| formula | symmetry | theory | result |
|---|---|---|---|
| rhombohedral MnMoI$_{6}$ | R3, no. 146 | r2SCAN+U+rVV10 | unit-cell volume (hexagonal axes) 848.2 Å³; number of formula units Z 3 |
| cubic ordered Ga$_{0.875}$Al$_{0.125}$P | F-43m, no. 216 | HSE06 | volume of the conventional unit cell 1306 Å³; number of atoms in the cell 64 |